Crystal & Symmetry & Functional & Remark & Result \\
\hline
Fe2UI8 & C2/m & r2SCAN+U+rVV10 & - & E$_{hull}$ 60 meV atom⁻¹; density ρ 5.12 g/cm^3; E$_{form}$ (SOC) -0.646 eV/atom \\
C$_{16}$H$_{13}$N$_3$S$_2$ & P2$_1$ & r2SCAN+rVV10 & - & E$_{hull}$ 204 meV atom⁻¹; atomisation energy per atom 5.11 eV/atom; density ρ 1.51 g/cm^3 \\
BaLuCuS$_3$ & Cmcm & r²SCAN & - & E$_{hull}$ 0.0 meV atom⁻¹; atomisation energy per atom 5.14 eV/atom; density ρ 5.83 g/cm^3 \\
Tb$_5$As$_2$O$_{10}$Cl & C2/m & r²SCAN & 4f levels left out & E$_{hull}$ 0.0 meV atom⁻¹; density ρ 7.22 g/cm^3 \\
K$_3$LiHf$_2$Te$_6$ & C2/m & r2SCAN+rVV10 & - & E$_{hull}$ 0.0 meV atom⁻¹; atomisation energy per atom 3.89 eV/atom; density ρ 5.41 g/cm^3; E$_{form}$ (SOC) -1.155 eV/atom \\
CsZnAsTe$_3$ & P2$_1$/m & r2SCAN+rVV10 & - & E$_{hull}$ 32 meV atom⁻¹; atomisation energy per atom 2.71 eV/atom; density ρ 5.22 g/cm^3; E$_{form}$ (SOC) -0.535 eV/atom \\
POF & Pna2$_1$ & r2SCAN+rVV10 & - & E$_{hull}$ 136 meV atom⁻¹; atomisation energy per atom 4.45 eV/atom; density ρ 2.31 g/cm^3 \\
TlCrMo$_2$O$_8$ & Pnma & r2SCAN+U & - & E$_{hull}$ 0.0 meV atom⁻¹; density ρ 5.14 g/cm^3; E$_{form}$ (SOC) -1.930 eV/atom \\
C12H8O2N4 & C2/m & r2SCAN+rVV10 & - & E$_{hull}$ 347 meV atom⁻¹; atomisation energy per atom 5.24 eV/atom; density ρ 1.65 g/cm^3 \\
Li$_3$CaVN$_3$ & R-3 & r²SCAN & - & E$_{hull}$ 21 meV atom⁻¹; atomisation energy per atom 4.27 eV/atom; density ρ 2.83 g/cm^3 \\
Ca$_2$Mg$_2$CuP$_3$ & P6$_3$/mmc & r²SCAN & - & E$_{hull}$ 15 meV atom⁻¹; atomisation energy per atom 3.78 eV/atom; density ρ 2.93 g/cm^3 \\
CsGdZnTeSe2 & Cmcm & r2SCAN+rVV10 & - & E$_{hull}$ 18 meV atom⁻¹; atomisation energy per atom 3.95 eV/atom; density ρ 5.32 g/cm^3; E$_{form}$ (SOC) -1.505 eV/atom \\
C$_{16}$H$_{14}$F$_3$N$_3$O$_3$ & P-1 & r2SCAN+rVV10 & - & E$_{hull}$ 257 meV atom⁻¹; atomisation energy per atom 5.04 eV/atom; density ρ 1.77 g/cm^3 \\
Li7H5O & Cmcm & r²SCAN & - & E$_{hull}$ 46 meV atom⁻¹; atomisation energy per atom 2.74 eV/atom; density ρ 1.09 g/cm^3 \\
LaYH$_2$Cl$_4$ & P-6m2 & r2SCAN+rVV10 & - & E$_{hull}$ 44 meV atom⁻¹; atomisation energy per atom 4.43 eV/atom; density ρ 3.66 g/cm^3 \\
Na$_3$POSe$_3$ & Cmc2$_1$ & r²SCAN & - & E$_{hull}$ 0.0 meV atom⁻¹; atomisation energy per atom 3.41 eV/atom; density ρ 3.22 g/cm^3 \\